{"formula": "B4 La1 Mo1", "sg": "Pbam", "xc": "DFT (r2SCAN)", "me* [mₑ]": 0.66}
{"formula": "Ga2 Ge1 Te1", "sg": "I-42d", "xc": "r2SCAN, without spin-orbit coupling, over all directions", "me* [mₑ]": 0.05}
{"formula": "Br1 F1 I1 Sc1", "sg": "R3m", "xc": "vdW-DF-C09", "remark": "doubtful", "me* [mₑ]": 1.09}
{"formula": "Ca2 Mg1 Sb2", "sg": "P2_1/c", "xc": "r2SCAN+rVV10", "me* [mₑ]": 0.53}
{"formula": "As1 Au1 Na2", "sg": "Cmcm", "xc": "DFT (r2SCAN)", "me* [mₑ]": 0.19}
{"formula": "LaZnSbO", "sg": "P4/nmm", "xc": "DFT (r2SCAN)", "me* [mₑ]": 0.19}
{"formula": "Cd3 S2 Se1", "sg": "P-4m2", "xc": "hybrid DFT (HSE06)", "me* [mₑ]": 0.14}
{"formula": "Cd1 Cs1 Na1 Te2", "sg": "I-4m2", "xc": "DFT (r2SCAN)", "me* [mₑ]": 0.20}
{"formula": "Fr1 O8 Se2 Tl1", "sg": "R-3", "xc": "DFT (r2SCAN)", "me* [mₑ]": 0.71}
{"formula": "Bi1 Br3 Sr3", "sg": "Pm-3m", "xc": "DFT-PBEsol", "me* [mₑ]": 0.36}
{"formula": "C4H4O2N2", "sg": "P-1", "xc": "r2SCAN+rVV10", "me* [mₑ]": 3.80}
{"formula": "ordered Cd0.6Mg0.4Te", "sg": "R3m", "case": "under biaxial strain of +2.4% in the (0001) plane, other dimensions fixed", "xc": "DFT (LDA)", "me* [mₑ]": 0.07}
{"formula": "B4 C1 Cl6 O1", "sg": "R3m", "xc": "GLLB-SC", "remark": "doubtful: the result may have an error that comes from the set-up or the analysis", "me* [mₑ]": 3.18}
{"formula": "ordered Ga0.5Al0.5P0.5Sb0.5", "sg": "P-4m2", "xc": "TASK", "me* [mₑ]": 0.22}
{"formula": "BiSeBr", "sg": "P3m1", "case": "sheet, 2 layers", "xc": "HLE17", "me* [mₑ]": 0.33}
{"formula": "GeTeF6", "sg": "R-3", "case": "at 5 GPa", "xc": "DFT (LDA)", "me* [mₑ]": 0.86}
{"formula": "Cs3ReO4", "sg": "Imm2", "xc": "TASK", "remark": "doubtful", "me* [mₑ]": 2.47}
{"formula": "alpha-tin selenide", "case": "shear strain of +1.2% between the [100] and [010] directions", "xc": "LDA (VWN)", "me* [mₑ]": 0.19}
{"formula": "H1 Sc1 Se1", "sg": "P-6m2", "xc": "DFT-PBEsol", "me* [mₑ]": 0.18}
{"formula": "PrP5", "sg": "P21/m", "xc": "DFT (r2SCAN)", "me* [mₑ]": 0.49}
{"formula": "BiSe2", "sg": "C2/m", "xc": "r2SCAN+rVV10", "me* [mₑ]": 0.26}
{"formula": "ordered CdMnS0.5Se1.5", "sg": "P1", "case": "uniaxial strain ε = +1.2% along [001]", "xc": "DFT (r2SCAN)", "me* [mₑ]": 0.20}
{"formula": "barium metaniobate", "sg": "P4/mmm", "xc": "DFT (r2SCAN)", "remark": "doubtful", "me* [mₑ]": 0.44}
{"formula": "Al3 P4 S12 Sc1 Se4", "sg": "P1", "xc": "hybrid DFT (HSE06)", "me* [mₑ]": 0.83}